Simulation summary

crystal & symmetry & functional & result & measured \\
\hline
Ta2CrCo20B6 & Fm-3m & a learned potential, harmonic, on a structure that the potential relaxed and DFT didn't & ratio of the lowest phonon gap's upper edge to its lower (1 if there is no gap) by a learned potential 1.02; zero-point energy by a learned potential 53.2 meV per atom; vibrational entropy at 298 K by a learned potential 644 J/(mol K) & - \\
rutile SnO2 & P4_2/mnm, #136 & PET-OMAD-S (machine-learned potential) & mean linear thermal expansion coefficient at 300 K 3.976 10⁻⁶/K; mean Grüneisen parameter at 300 K 0.828; heat capacity at constant pressure at 300 K 56.88 J/(mol K); entropy at 298.15 K 55.92 J/(mol K) & linear thermal expansion coefficient = 4 10⁻⁶/K (298 to 623 K), Grüneisen parameter = 0.892 (rutile, 298 K, thermodynamic, from measured expansion, bulk modulus and heat capacity), heat capacity = 12.6 cal/(mol K) (298 K), standard entropy = 49 J/(mol K) (298 K) \\
trigonal Ba3MnHf2O9 & P-3m1, #164 & r2SCAN+U & isochoric heat capacity (50 K) 56 J/(mol K); isochoric heat capacity (100 K) 144 J/(mol K); isochoric heat capacity (200 K) 255 J/(mol K); isochoric heat capacity (298 K) 306 J/(mol K); isochoric heat capacity (600 K) 354 J/(mol K); isochoric heat capacity (1000 K) 366 J/(mol K) & - \\
hexagonal Hf6GeBi2 & P-62m, #189 & r2SCAN & energy above hull 18 meV/atom; cohesive energy 5.54 eV/atom; states at Fermi level 0.37 per eV per atom; unenhanced Sommerfeld coefficient 7.83 mJ/(mol K²); density 13.22 g/cm³; formation energy with spin-orbit coupling -0.346 eV/atom & - \\